We ran LDA on IrRh (#166) and found that its cell volume (hexagonal axes, Z = 3) is 81.62 Å³.
We ran MACE-MPA-0 (machine-learned potential) on SrBe₃O₄ (#190) and found that its unit cell volume is 166.9 Å³ and its number of formula units Z is 2.
We ran LDA on cubic spinel CdIn₂O₄ and found that its unit-cell volume is 766.5 Å³ and its number of atoms in the cell is 56.
When Zr3C2N (P-31m) is calculated with MACE-MPA-0 (machine-learned potential), the volume of the conventional unit cell is 153.4 Å³ and the number of atoms in the cell is 12.
We ran M06-SX on KGaTe₂ (#122) and found that its unit cell volume is 569.1 Å³ and its number of atoms in the cell is 16.
When Au₅In₄Bi (#156) is calculated with r2SCAN, the volume of the unit cell (Z = 1) is 234.7 Å³ and the volume per atom is 23.47 Å³.
We ran r2SCAN on TiPdPtAu (#119) and found that its volume of the conventional unit cell (Z = 2) is 123.9 Å³ and its volume per atom is 15.49 Å³.
When WMoPt₂ (#123) is calculated with MS2, the unit cell volume is 59.97 Å³ and the number of atoms in the cell is 4.
We ran PBEsol on RuAl3 (C2/c) and found that its unit-cell volume is 238.0 Å³ and its number of atoms in the cell is 16.
We ran r2SCAN on LiRuAs₂O₆ (#146) (remark: not the ground state; doubtful) and found that its unit-cell volume (hexagonal axes, 30 atoms) is 399.2 Å³.
We ran PW91 on BeCd₂HgSe₄ (#6) and found that its volume of the conventional unit cell is 211.8 Å³, its number of formula units Z is 1 and its volume per atom is 26.47 Å³.
We ran r2SCAN on MgCdZn₂O₄ (#121) and found that its cell volume V is 204.4 Å³ and its number of formula units Z is 2.
When In₂TaAsO₈ (#65) is calculated with PBEsol, the cell volume V is 280.3 Å³ and the number of formula units Z is 2.
We ran CHGNet 0.3.0+D3(BJ) (machine-learned potential) on t-HfO₂ and found that its unit cell volume (6 atoms) is 66.86 Å³ and its volume per atom is 11.14 Å³.
When Co6CuRuAl4 (I4mm) is calculated with r2SCAN (remark: doubtful: it relaxed to a cell whose proportions differ from the given one's by over 8%), the cell volume V (Z = 2) is 288.1 Å³.
We ran MS2 on rock-salt CaSe (Fm-3m) and found that its unit-cell volume (8 atoms) is 209.3 Å³.
When Si₃GeSn₂ (#8) is calculated with PBEsol, the unit cell volume is 594.8 Å³ and the number of formula units Z is 4.
We ran r2SCAN on BaZn (#221) and found that its volume of the conventional unit cell is 67.90 Å³ and its number of atoms in the cell is 2.
When PbSe (#216) is calculated with LDA, the volume of the conventional unit cell is 301.0 Å³, the number of atoms in the cell is 8 and the volume per atom is 37.63 Å³.
When PbMgZn₂Te₄ (#156) is calculated with HSE06, the unit-cell volume is 272.4 Å³ and the number of formula units Z is 1.
We ran PBE on Rb₂MoCl₆ (#225) and found that its volume of the conventional unit cell (Z = 4) is 1065 Å³ and its volume per atom is 29.57 Å³.
We ran r2SCAN on Cs₃K₃HgF₈ (#166) and found that its volume of the unit cell (hexagonal axes, Z = 3) is 1048 Å³ and its volume per atom is 23.30 Å³.
When Pb2HgS3 (C2/m) is calculated with SevenNet-l3i5 (machine-learned potential), the cell volume (Z = 2) is 315.3 Å³.
When Hg₁₂Cd₁₁AuO₂₄ (#12) is calculated with r2SCAN, the volume of the conventional unit cell (Z = 2) is 1507 Å³.
We ran PBEsol on Ni₄RhAl₅ (#123) and found that its conventional cell volume is 120.4 Å³ and its number of formula units Z is 1.
We ran r2SCAN on Na₁₁Ca₂Sc₂As₃ (#164) and found that its cell volume is 625.9 Å³, its number of atoms in the cell is 18 and its volume per atom is 34.77 Å³.
When La₂GaTe (#166) is calculated with PBEsol, the cell volume (hexagonal axes, 12 atoms) is 375.7 Å³.
When KPtCrF6 (F-43m) is calculated with r2SCAN+U, the unit cell volume is 554.0 Å³ and the number of formula units Z is 4.
We ran SevenNet-l3i5+D3(BJ) (machine-learned potential) on Hf4ZrSe10 (P-3m1) and found that its cell volume V is 368.1 Å³ and its number of atoms in the cell is 15.
When RbCdScTe₃ (#63) is calculated with r2SCAN+rVV10, the cell volume is 797.0 Å³ and the number of formula units Z is 4.
We ran r2SCAN on FeRu2P3 (Pnma) and found that its conventional cell volume (Z = 4) is 308.4 Å³.
We ran r2SCAN on Sr₃RuIO₉ (#148) and found that its cell volume V (hexagonal axes) is 1179 Å³ and its number of atoms in the cell is 84.